First-principles data

At the GFN1-xTB (tight binding) level, ScTi5N6 [C2/m] shows a volume of the conventional unit cell (Z = 2) of 222.1 Å³.

According to LDA, copper disulphide [Pa-3] has a volume of the conventional unit cell (12 atoms) of 182.7 Å³.

According to PET-OMat-S (machine-learned potential), Ag6CdAl [P4/mmm] has a volume of the conventional unit cell (8 atoms) of 142.8 Å³.

According to r2SCAN+U, Fe2O3 [Pna21] has a volume of the conventional unit cell of 427.2 Å³ and a number of atoms in the cell of 40.

At the PBE level, VTaO4 [P21] shows a volume of the conventional unit cell (12 atoms) of 125.8 Å³.

At the HSE06 level, wurtzite beryllium telluride [P6_3mc] shows a volume of the conventional unit cell of 89.20 Å³ and a number of atoms in the cell of 4.

At the r2SCAN+D4 level, (P3N3Br2Cl4)(Br2) [Cm] shows a volume of the conventional unit cell (28 atoms) of 731.4 Å³ and a volume per atom of 26.12 Å³.

At the PBEsol level, W2Ga [I4/mcm] shows a volume of the conventional unit cell (Z = 4) of 180.8 Å³.